Simulation summary

crystal  symmetry  method  result
Sr2CaSnH2 (strontium calcium tin hydride)  Cmcm  r2SCAN+rVV10  me* along c 0.13 m_e; electron effective mass along b 0.51 m_e; electron effective mass me* along the a direction 0.65 m_e
Pt2ZrO6 (platinum zirconium oxide)  P-31m  DFT (r2SCAN)  mn* parallel to the (001) plane 1.3 m_e; me* along c 0.69 m_e
C5H8N4O4  Cc  r2SCAN+rVV10  me* along c 2.4 m_e; electron effective mass along b 4.5 m_e
KTl2ReF8  P2/m  DFT (r2SCAN)  me* at 3° from the ab-plane normal 21 m_e
C10H12CoNO7P  P-1  r2SCAN+rVV10  electron effective mass along a direction 7° from [100] 2.3 m_e; me* at 10° from the (010) plane normal 5.7 m_e
YInSeS  R3m  r2SCAN+rVV10  mn* parallel to the (001) plane 0.75 m_e; me* along c 1.0 m_e
SrCaYBiO6  P-4n2  DFT (r2SCAN)  mn* parallel to the (001) plane 0.58 m_e; me* along c 0.54 m_e
AgCu3F7 (silver copper fluoride)  P-1  DFT (r2SCAN)  electron effective mass along a direction 12° from [100] 5.0 m_e; electron m* at 18° relative to [1−1−1] 9.5 m_e; electron m* at 23° relative to [11−1] 22 m_e
C21H14O2S  P21  r2SCAN+rVV10  electron effective mass along b 6.6 m_e
Na3Sc2TiS6  C2/m  DFT (r2SCAN)  electron effective mass along a direction 13° from [100] 0.85 m_e; electron effective mass along b 1.5 m_e; me* at 13° from the ab-plane normal 1.8 m_e
K2H2Po  C2/c  r2SCAN+rVV10  me* along c 0.67 m_e; electron effective mass along b 0.83 m_e; effective electron mass along a* 2.3 m_e
AlSbO4  Cmmm  DFT (r2SCAN)  electron effective mass me* along the a direction 0.28 m_e; me* along c 0.30 m_e; electron effective mass along b 0.42 m_e